DFT results

V₂W₃Cr [Cmmm, orthorhombic] by r2SCAN meta-GGA -> interband ε2 averaged over 800–2500 nm 37
TeSe [P1, triclinic], vacant tellurium site, position 1a, x/a = 0, y/b = 0, z/c = 0 by r2SCAN+rVV10 with HSE06 band edges (remark: further charges may be stable) -> ZPL of the conduction-band-to-defect transition (initial charge state 0) 0.69 eV, Franck–Condon shift for electron capture at charge 0 0.64 eV, average phonon energy ⟨ħω⟩ for electron trapping at a defect of charge 0 13 meV, lower limit of the Huang-Rhys parameter for electron capture at q = 0 48.1, classical CC-diagram barrier to nonradiative electron trapping by a defect of charge 0 0.00 eV